First-principles data

We ran r²SCAN on Ni2PdSe4 in Fd-3m and found that its Se-site field-gradient asymmetry parameter is 0.00.
When TaIr5Ga4 in P4/mmm is calculated with r²SCAN, the Ta-site field-gradient asymmetry parameter is 0.00.
We ran r2SCAN+U+rVV10 on KLiWBr<sub>6</sub> in P-31c and found that its W-site field-gradient asymmetry parameter is 0.00, its principal EFG component V<sub>zz</sub> at the Br site is 28.0 ×10²¹ V/m², its Br-site field-gradient asymmetry parameter is 0.31, its Br quadrupolar coupling magnitude is 209 MHz and its Br NQR frequency ν<sub>NQR</sub> (highest line) is 106 MHz.
We ran r2SCAN+U on Sr<sub>2</sub>NiO<sub>4</sub> in Fd-3m and found that its O-site field-gradient asymmetry parameter is 0.00, its O quadrupolar coupling magnitude is 3.07 MHz and its O NQR frequency ν<sub>NQR</sub> (highest line) is 0.920 MHz.
When HfIr3Zn2 in Cmmm is calculated with r²SCAN, the Hf-site field-gradient asymmetry parameter is 0.86.
When Mg<sub>2</sub>PtIrO<sub>8</sub> in Cmmm is calculated with r²SCAN, the Mg-site field-gradient asymmetry parameter is 0.99, the Mg quadrupolar coupling magnitude is 1.20 MHz and the Mg NQR frequency ν<sub>NQR</sub> (highest line) is 0.317 MHz.
We ran r²SCAN on Cr<sub>2</sub>GeS<sub>4</sub> in Fd-3m and found that its S-site field-gradient asymmetry parameter is 0.00, its S quadrupolar coupling magnitude is 11.5 MHz and its S NQR frequency ν<sub>NQR</sub> (highest line) is 5.75 MHz.
We ran r²SCAN on Au<sub>2</sub>HfGa in I4/mmm and found that its Hf-site field-gradient asymmetry parameter is 0.00, its principal EFG component V<sub>zz</sub> at the Ga site is 8.92 ×10²¹ V/m² and its Ga-site field-gradient asymmetry parameter is 0.00.
We ran r2SCAN+rVV10 on PbHgI2 in R3m and found that its Pb-site field-gradient asymmetry parameter is 0.00.
We ran r²SCAN on Sc4Pd2CuAl in R-3m and found that its Al-site field-gradient asymmetry parameter is 0.00, its Al quadrupolar coupling magnitude is 1.92 MHz and its Al NQR frequency ν<sub>NQR</sub> (highest line) is 0.576 MHz.
When BaPt4B in P6/mmm is calculated with r²SCAN, the B-site field-gradient asymmetry parameter is 0.00.
When Rb4AgZn3F12 in Im-3m is calculated with r²SCAN, the Zn-site field-gradient asymmetry parameter is 0.00, the Zn quadrupolar coupling magnitude is 7.41 MHz and the Zn NQR frequency ν<sub>NQR</sub> (highest line) is 2.22 MHz.
When Nb2RhPt in I4/mmm is calculated with r²SCAN, the Nb-site field-gradient asymmetry parameter is 0.00.
When Ni2PtSe4 in Fd-3m is calculated with r²SCAN, the Se-site field-gradient asymmetry parameter is 0.00.
We ran r²SCAN on SrMgAg<sub>4</sub>Zn<sub>2</sub> in R-3m and found that its Zn-site field-gradient asymmetry parameter is 0.00, its Zn quadrupolar coupling magnitude is 11.4 MHz and its Zn NQR frequency ν<sub>NQR</sub> (highest line) is 3.43 MHz.
When LaNi<sub>4</sub>Sn<sub>12</sub> in Im-3 is calculated with r²SCAN, the Sn-site field-gradient asymmetry parameter is 0.90.
We ran r²SCAN on Cu3PSe4 in P-43m and found that its Se-site field-gradient asymmetry parameter is 0.00.
We ran r²SCAN on Nb<sub>2</sub>FeCoIr<sub>2</sub>Zn<sub>2</sub> in P-4m2 and found that its Co-site field-gradient asymmetry parameter is 0.43, its principal EFG component V<sub>zz</sub> at the Zn site is 0.25 ×10²¹ V/m² and its Zn-site field-gradient asymmetry parameter is 0.15.